DFT results

SevenNet-0 (machine-learned potential) gives AgCrO2 (P2/m, no. 10) (remark: doubtful) a volume of the conventional unit cell (4 atoms) of 50.64 Å³ and a volume per atom of 12.66 Å³.
r²SCAN+D4 predicts that In2GaAs3 (P3m1, no. 156) has a unit cell volume (Z = 1) of 157.7 Å³.
DFT (PBEsol) predicts that Sc5Sb4O (Immm, no. 71) (remark: doubtful: it relaxed to a cell whose proportions differ from the given one's by over 8%) has a cell volume V of 429.7 Å³, a number of atoms in the cell of 20 and a volume per atom of 21.49 Å³.
r²SCAN+rVV10 gives Ca4PuTe5 (I4/mmm, no. 139) a unit cell volume of 638.6 Å³ and a number of formula units Z of 2.
r²SCAN+D3(BJ) predicts that 1T-PdS2 has a volume of the unit cell of 52.06 Å³, a number of formula units Z of 1 and a volume per atom of 17.35 Å³.
DFT (PBE) gives Hf5CN4 (C2/m, no. 12) a conventional cell volume of 236.9 Å³, a number of formula units Z of 2 and a volume per atom of 11.85 Å³.
MS2 predicts that A7 Sb has a conventional cell volume (hexagonal axes, 6 atoms) of 175.9 Å³.
DFT (r2SCAN) predicts that NaBa2ReO6 (Fm-3m, no. 225) has a volume of the unit cell (40 atoms) of 570.8 Å³.